PbFCl-type LaSF
functional: r2SCAN shifted to the HSE06 gap
theoretical absorption onset energy minus bandgap: 0.94 eV
threshold energy for direct absorption of 10 per micrometer: 4.26 eV
589 nm absorption coefficient due to k-conserving transitions: 0.00 per μm
ideal PCE at 0.5 μm absorber thickness (direct transitions only): 3.2 %

Rb3YSb2O6 (P-3m1)
functional: r²SCAN
E_above_hull: 0.0 meV/atom
cohesive energy (E_coh): 4.53 eV atom⁻¹
crystal density: 4.69 g/cm3
spin-orbit-corrected formation energy per atom: -2.153 eV atom⁻¹

cubic InSb (111)A on a hexagonal Al5C3N (0001) substrate
functional: r2SCAN+rVV10
W_sep: 0.57 J/m²
d_min (film–substrate): 2.67 Å

RhNi3 (Pmmn)
functional: PBEsol+DMFT
theoretical band gap: 0.00 eV

BaCdPF (P4/nmm)
functional: r2SCAN+rVV10
bulk modulus K: 56 GPa

Na2Cd(SO4)2·2H2O (P21/c)
functional: r2SCAN+rVV10
net spin moment: 0.00 μB per atom

Fm-3m Th(110) on Pm-3m FeRh(110), fit 3
functional: r2SCAN+rVV10
W_sep: 2.96 J/m²
d_min (film–substrate): 2.69 Å
V_CPD: -1.70 eV

Si4O8(O2) (P1)
functional: r2SCAN+rVV10
heat of formation: -2.57 eV atom⁻¹

LiLuCl4 (P2/c)
functional: r2SCAN+rVV10
heat of formation: -2.45 eV atom⁻¹

SnGe2Te4 (C2/m)
functional: r2SCAN+rVV10
theoretical band gap: 0.00 eV

CaAu2GeS4 (I222)
functional: HSE06
theoretical band gap: 1.71 eV

CrRh5Pt2 (I4/mmm)
functional: r²SCAN
average Bader charge of Cr: 1.04 e
average Bader charge of Rh: -0.12 e
average Bader charge of Pt: -0.23 e